{"formula": "Zn3V2O8", "sg": "Cmce", "xc": "r²SCAN", "mass density [g cm⁻³]": 4.91, "energy relative to competing phases [meV/atom]": 0, "E_coh [eV atom⁻¹]": 4.96, "experimental value": "density 5000 kg/m³"}
{"formula": "LiMgAlSe3 (lithium magnesium aluminum selenide)", "sg": "No. 8", "xc": "r²SCAN", "mass density [g cm⁻³]": 3.38, "energy relative to competing phases [meV/atom]": 25, "E_coh [eV atom⁻¹]": 3.73}
{"formula": "VRhGe (vanadium rhodium germanide)", "sg": "No. 62", "xc": "r²SCAN", "mass density [g cm⁻³]": 8.59, "energy relative to competing phases [meV/atom]": -15, "E_coh [eV atom⁻¹]": 5.19, "DOS at EF [per eV per atom]": 0.77}
{"formula": "Ca6PdSb2 (calcium palladium antimonide)", "sg": "No. 189", "xc": "r2SCAN+rVV10", "mass density [g cm⁻³]": 3.67}
{"formula": "non-crystalline Ti0.69N0.31", "xc": "r²SCAN", "remark": "a learned potential made the glass; some cells are partly ordered", "ρ [g cm⁻³]": 4.75}
{"formula": "SrY9Ga2S8 (strontium yttrium gallium sulfide)", "sg": "No. 10", "xc": "PBEsol", "mass density [g cm⁻³]": 4.90, "energy relative to competing phases [meV/atom]": 33, "DOS at EF [per eV per atom]": 0.29}
{"formula": "Cu3AlP2", "sg": "Pmm2", "xc": "r2SCAN+rVV10", "mass density [g cm⁻³]": 5.07, "energy relative to competing phases [meV/atom]": 25, "E_coh [eV atom⁻¹]": 4.15, "DOS at EF [per eV per atom]": 0.25}
{"formula": "Y3Ge (yttrium germanide)", "sg": "No. 63", "xc": "r²SCAN", "mass density [g cm⁻³]": 4.92, "E_coh [eV atom⁻¹]": 4.65, "DOS at EF [per eV per atom]": 0.52}
{"formula": "Ca4Mg3H14 (calcium magnesium hydride)", "sg": "No. 189", "xc": "r²SCAN", "mass density [g cm⁻³]": 1.79, "energy relative to competing phases [meV/atom]": 1, "E_coh [eV atom⁻¹]": 2.70}
{"formula": "amorphous Ca40Al38Si22 oxide", "xc": "r2SCAN+rVV10", "remark": "a learned potential made the glass", "ρ [g cm⁻³]": 2.87}
{"formula": "HgGaSbTe", "sg": "No. 25", "xc": "r2SCAN+rVV10", "mass density [g cm⁻³]": 6.80, "energy relative to competing phases [meV/atom]": 64, "E_coh [eV atom⁻¹]": 2.39, "DOS at EF [per eV per atom]": 0.03}
{"formula": "Sr2Au3Zn intermetallic", "sg": "No. 69", "xc": "r²SCAN", "mass density [g cm⁻³]": 9.13}
{"formula": "TiCN2", "sg": "No. 166", "xc": "r²SCAN", "mass density [g cm⁻³]": 3.49, "energy relative to competing phases [meV/atom]": 461, "E_coh [eV atom⁻¹]": 6.01, "DOS at EF [per eV per atom]": 0.18}
{"formula": "non-crystalline Se0.51As0.3Si0.14Ge0.05", "xc": "r2SCAN+rVV10", "remark": "a learned potential made the glass", "ρ [g cm⁻³]": 3.966, "modulus of elasticity [GPa]": 16.128, "average number of nearest neighbors per atom": 2.687, "mean bond distance [angstrom]": 2.382, "per-atom formation energy [eV atom⁻¹]": -0.170}
{"formula": "amorphous Co51Cr34B15", "xc": "r²SCAN", "remark": "a learned potential made the glass", "ρ [g cm⁻³]": 7.654, "average number of nearest neighbors per atom": 12.285, "mean bond distance [angstrom]": 2.485, "per-atom formation energy [eV atom⁻¹]": 0.185}
{"formula": "Sc4GaTe3 (scandium gallium telluride)", "sg": "No. 13", "xc": "r²SCAN", "mass density [g cm⁻³]": 5.32, "energy relative to competing phases [meV/atom]": 29, "E_coh [eV atom⁻¹]": 4.39, "DOS at EF [per eV per atom]": 0.37}
{"formula": "Nd5AsS4", "sg": "No. 139", "xc": "r²SCAN", "mass density [g cm⁻³]": 6.25, "energy relative to competing phases [meV/atom]": 9, "DOS at EF [per eV per atom]": 0.41}
{"formula": "Cd3Se2Te", "sg": "No. 164", "xc": "rev-vdW-DF2", "mass density [g cm⁻³]": 6.952, "mean distance to the closest neighbouring atom [angstrom]": 2.886, "length of lattice vector a [angstrom]": 4.097, "lattice parameter c [angstrom]": 10.23, "mean first-shell distance ⟨R⟩ for the Cd site [angstrom]": 2.902}
{"formula": "Lu2Cu2O5", "sg": "Pna21", "xc": "r²SCAN", "mass density [g cm⁻³]": 8.24, "energy relative to competing phases [meV/atom]": 33, "E_coh [eV atom⁻¹]": 5.86}
{"formula": "CsThIr4Si4", "sg": "P4/mmm", "xc": "r²SCAN", "mass density [g cm⁻³]": 9.96, "energy relative to competing phases [meV/atom]": 98, "E_coh [eV atom⁻¹]": 6.16, "DOS at EF [per eV per atom]": 0.48}
{"formula": "SnZnSe2", "sg": "P4/mmm", "xc": "r²SCAN", "mass density [g cm⁻³]": 6.154, "mean distance to the closest neighbouring atom [angstrom]": 2.837, "length of lattice vector a [angstrom]": 4.033, "lattice parameter c [angstrom]": 5.674, "⟨dNN⟩ (Zn site, 6-fold coordination) [angstrom]": 2.847}
{"formula": "ScZrPt2SnBi", "sg": "No. 115", "xc": "r²SCAN", "mass density [g cm⁻³]": 10.66, "E_coh [eV atom⁻¹]": 5.53}
{"formula": "non-crystalline Si0.5B0.45Ti0.05O1.78", "xc": "r2SCAN+rVV10", "remark": "a learned potential made the glass; the cells have voids", "ρ [g cm⁻³]": 2.11}
{"formula": "TiNi5Ge (titanium nickel germanide)", "sg": "No. 38", "xc": "r²SCAN", "mass density [g cm⁻³]": 8.62, "energy relative to competing phases [meV/atom]": 29, "E_coh [eV atom⁻¹]": 4.91, "DOS at EF [per eV per atom]": 0.37}
{"formula": "KRbTlI3 (potassium rubidium thallium iodide)", "sg": "No. 15", "xc": "r²SCAN", "mass density [g cm⁻³]": 4.240, "mean distance to the closest neighbouring atom [angstrom]": 3.542, "length of lattice vector a [angstrom]": 8.803, "b lattice parameter [angstrom]": 15.24, "lattice parameter c [angstrom]": 8.780, "lattice angle β of the conventional cell [degrees]": 109.3}
{"formula": "BaSr7Zr8(BO3)16", "sg": "R-3", "xc": "r2SCAN0", "mass density [g cm⁻³]": 4.11, "energy relative to competing phases [meV/atom]": 6}
{"formula": "Ir(SO4)2", "sg": "No. 12", "xc": "r2SCAN+rVV10", "mass density [g cm⁻³]": 4.54}
{"formula": "Pd2Sn3 intermetallic", "sg": "No. 194", "xc": "r²SCAN", "mass density [g cm⁻³]": 8.79, "energy relative to competing phases [meV/atom]": 3, "E_coh [eV atom⁻¹]": 4.00, "DOS at EF [per eV per atom]": 0.30}
{"formula": "ZrTiMn3Ni intermetallic", "sg": "No. 160", "xc": "r²SCAN", "mass density [g cm⁻³]": 6.61, "energy relative to competing phases [meV/atom]": -5, "E_coh [eV atom⁻¹]": 4.36, "DOS at EF [per eV per atom]": 0.46}
{"formula": "Sr2WO4S", "sg": "No. 33", "xc": "r²SCAN", "mass density [g cm⁻³]": 5.64, "energy relative to competing phases [meV/atom]": 138, "E_coh [eV atom⁻¹]": 5.88}
{"formula": "non-crystalline Sn0.42Zn0.27Al0.25Ga0.06O1.57", "xc": "r2SCAN+rVV10", "remark": "a learned potential made the glass", "ρ [g cm⁻³]": 5.55}
{"formula": "Au3In intermetallic", "sg": "No. 139", "xc": "r²SCAN", "mass density [g cm⁻³]": 15.95, "mean distance to the closest neighbouring atom [angstrom]": 2.943, "length of lattice vector a [angstrom]": 4.162, "lattice parameter c [angstrom]": 8.485, "⟨dNN⟩ (Au site, 12-fold coordination) [angstrom]": 2.962}